First-principles data

[r2SCAN+rVV10] Rb3SnBiSb2 (No. 8): Sn 5s PDOS at EF (states/eV/Sn atom) = 0.004, Sn 5p PDOS at EF (states/eV/Sn atom) = 0.019, Bi 6s PDOS at EF (states/eV/Bi atom) = 0.001, Bi 6p PDOS at EF (states/eV/Bi atom) = 0.039, Sb 5s PDOS at EF (states/eV/Sb atom) = 0.007, Sb 5p PDOS at EF (states/eV/Sb atom) = 0.050